Rb2NpS4 (rubidium neptunium sulfide) (I4/mmm) / r²SCAN+rVV10 / bulk over shear modulus 2.49 / longitudinal sound speed 3.52 km/s / transverse sound speed 1.80 km/s / mean sound speed 2.02 km/s / Debye temperature 192 K / minimum lattice thermal conductivity 0.40 W/(m K)